| Formula | Space group | Case | Theory | Remark | Result |
|---|---|---|---|---|---|
| monoclinic Ag3VO4 | - | p-type carriers | r2SCAN with spin–orbit coupling | The undoped crystal's own electrons and holes change the coefficient by 10 μV/K or more up to 10¹⁸ per cm³ at 900 K, and the second set's often at heavier doping and lower temperature too. Those values hang on the gap, and on giving electrons and holes the same relaxation time. r2SCAN usually makes a gap too narrow. HSE06 gives these bands a gap of 2.03 eV | Seebeck coefficient at 600 K (doping 1e+18 per cm³) 706 μV/K; Seebeck coefficient at 600 K (doping 1e+19 per cm³) 508 μV/K; Seebeck coefficient at 600 K (doping 1e+20 per cm³) 312 μV/K; Seebeck coefficient at 600 K (doping 1e+21 per cm³) 128 μV/K |
| BaSrTi2O6 | I4mm | p-type carriers | HSE06 with spin–orbit coupling | - | Seebeck coefficient at 600 K (doping 1e+18 per cm³) 724 μV/K; Seebeck coefficient at 600 K (doping 1e+19 per cm³) 526 μV/K; Seebeck coefficient at 600 K (doping 1e+20 per cm³) 330 μV/K; Seebeck coefficient at 600 K (doping 1e+21 per cm³) 158 μV/K |
| TaS5 | P2_1/m | conduction electrons | r2SCAN with spin–orbit coupling | The undoped crystal's own electrons and holes change the coefficient by 10 μV/K or more up to 10²¹ per cm³ at 300 K, up to 10²¹ at 600 K and up to 10²¹ at 900 K, and the second set's often at heavier doping and lower temperature too. Those values hang on the overlap, and on giving electrons and holes the same relaxation time. r2SCAN can close a real gap. HSE06 gives these bands no gap | Seebeck coefficient at 600 K (doping 1e+18 per cm³) -11 μV/K; Seebeck coefficient at 600 K (doping 1e+19 per cm³) -11 μV/K; Seebeck coefficient at 600 K (doping 1e+20 per cm³) -11 μV/K |
| BaB12H12 | P31c | conduction electrons | r2SCAN with spin–orbit coupling | - | Seebeck coefficient at 600 K (doping 1e+18 per cm³) -683 μV/K; Seebeck coefficient at 600 K (doping 1e+19 per cm³) -486 μV/K; Seebeck coefficient at 600 K (doping 1e+20 per cm³) -301 μV/K; Seebeck coefficient at 600 K (doping 1e+21 per cm³) -162 μV/K |
| Mg2TaN3 | Cmc2_1 | p-type carriers | r2SCAN with spin–orbit coupling | - | Seebeck coefficient at 600 K (doping 1e+18 per cm³) 782 μV/K; Seebeck coefficient at 600 K (doping 1e+19 per cm³) 584 μV/K; Seebeck coefficient at 600 K (doping 1e+20 per cm³) 387 μV/K; Seebeck coefficient at 600 K (doping 1e+21 per cm³) 196 μV/K |
| Mg2AuAlSe4 | I-42m | p-type carriers | r2SCAN with spin–orbit coupling | - | Seebeck coefficient at 600 K (doping 1e+18 per cm³) 790 μV/K; Seebeck coefficient at 600 K (doping 1e+19 per cm³) 592 μV/K; Seebeck coefficient at 600 K (doping 1e+20 per cm³) 394 μV/K; Seebeck coefficient at 600 K (doping 1e+21 per cm³) 198 μV/K |
| CsGa3 | I-4m2 | conduction electrons | r2SCAN with spin–orbit coupling | The undoped crystal's own electrons and holes change the coefficient by 10 μV/K or more up to 10¹⁹ per cm³ at 600 K and up to 10²⁰ at 900 K, and the second set's often at heavier doping and lower temperature too. Those values, of which some even have their sign reversed, hang on the gap, and on giving electrons and holes the same relaxation time. r2SCAN usually makes a gap too narrow. HSE06 gives these bands a gap of 0.43 eV | Seebeck coefficient at 600 K (doping 1e+18 per cm³) 7 μV/K; Seebeck coefficient at 600 K (doping 1e+19 per cm³) -223 μV/K; Seebeck coefficient at 600 K (doping 1e+20 per cm³) -173 μV/K; Seebeck coefficient at 600 K (doping 1e+21 per cm³) -71 μV/K |
| Rb2C6O4Br2·2H2O | P2_1/c | p-type carriers | HSE06 with spin–orbit coupling | - | Seebeck coefficient at 600 K (doping 1e+18 per cm³) 765 μV/K; Seebeck coefficient at 600 K (doping 1e+19 per cm³) 567 μV/K; Seebeck coefficient at 600 K (doping 1e+20 per cm³) 368 μV/K; Seebeck coefficient at 600 K (doping 1e+21 per cm³) 161 μV/K |
| Ag2In2TeSe3 | C2 | conduction electrons | HSE06 with spin–orbit coupling | - | Seebeck coefficient at 600 K (doping 1e+18 per cm³) -289 μV/K; Seebeck coefficient at 600 K (doping 1e+19 per cm³) -123 μV/K |
| AuSiP | R3m | conduction electrons | r2SCAN with spin–orbit coupling | The undoped crystal's own electrons and holes change the coefficient by 10 μV/K or more up to 10¹⁸ per cm³ at 900 K, and the second set's often at heavier doping and lower temperature too. Those values hang on the gap, and on giving electrons and holes the same relaxation time. r2SCAN usually makes a gap too narrow. HSE06 gives these bands a gap of 1.34 eV | Seebeck coefficient at 600 K (doping 1e+18 per cm³) -491 μV/K; Seebeck coefficient at 600 K (doping 1e+19 per cm³) -298 μV/K; Seebeck coefficient at 600 K (doping 1e+20 per cm³) -137 μV/K |
| LiBeSb | P63mc | electrons | r2SCAN with spin–orbit coupling | The undoped crystal's own electrons and holes change the coefficient by 10 μV/K or more up to 10¹⁸ per cm³ at 900 K, and the second set's often at heavier doping and lower temperature too. Those values hang on the gap, and on giving electrons and holes the same relaxation time. r2SCAN usually makes a gap too narrow. HSE06 gives these bands a gap of 1.12 eV | Seebeck coefficient at 600 K (doping 1e+18 per cm³) -641 μV/K; Seebeck coefficient at 600 K (doping 1e+19 per cm³) -443 μV/K; Seebeck coefficient at 600 K (doping 1e+20 per cm³) -253 μV/K; Seebeck coefficient at 600 K (doping 1e+21 per cm³) -114 μV/K |
| SrGe6N8 | Imm2 | electrons | HSE06 with spin–orbit coupling | - | Seebeck coefficient at 600 K (doping 1e+18 per cm³) -643 μV/K; Seebeck coefficient at 600 K (doping 1e+19 per cm³) -445 μV/K; Seebeck coefficient at 600 K (doping 1e+20 per cm³) -252 μV/K; Seebeck coefficient at 600 K (doping 1e+21 per cm³) -99 μV/K |